| Crystal | Space group | System | Functional | Remark | Result |
|---|---|---|---|---|---|
| BaNiPuS4 | No. 2 | - | DFT-r2SCAN | - | E_form -1.6 eV/atom |
| PrMg | No. 221 | - | DFT-r2SCAN | - | bare intraband plasma frequency ħω_p 3.48 eV; position of the lowest plasmon resonance 10.90 eV; LSPR quality factor −ε′/ε″ (λ = 633 nm) 0.27; solar absorptance αs (opaque) 41 %; T_vis of a 10 nm film 25 %; avg. Im ε_inter for λ from 800 to 2500 nm 29 |
| cesium persulfate | No. 14 | free carriers (electrons) | r2SCAN+SOC | The electrons are so heavy that they may hop rather than move in bands, which the calculation assumes | (PF/τ)_max (300 K) 2.1 ×10¹⁰ W/(m K² s); (PF/τ)_max (600 K) 1.2 ×10¹⁰ W/(m K² s); (PF/τ)_max (900 K) 0.79 ×10¹⁰ W/(m K² s) |
| film of AuSn(10-11) on CaO2(001) | - | - | r2SCAN+rVV10 | this method failed a lab check: work of separation | ideal work of separation 1.64 J m⁻² |
| PtPd6Au2 (100) surface | No. 12 | 12.5 Å slab | DFT-PBEsol | - | work function 5.1 eV |
| NaSbAt4 | No. 12 | - | r2SCAN+rVV10 | - | E above hull 25 meV atom⁻¹; crystallographic density Dx 6.62 g cm⁻³; formation enthalpy with spin-orbit coupling -0.459 eV/atom |
| Ca3La2Au4 | No. 14 | - | DFT-r2SCAN | - | average Ca Bader charge 1.35 e; average La Bader charge 1.44 e; average Au Bader charge -1.73 e |
| NbP2 | C2/m | - | HSE06+SOC | - | ratio of electrical conductivity to relaxation time at 300 K without doping 17 ×10¹⁸ per Ω m s; ratio of electrical conductivity to relaxation time at 600 K without doping 21 ×10¹⁸ per Ω m s; ratio of electrical conductivity to relaxation time at 900 K without doping 27 ×10¹⁸ per Ω m s |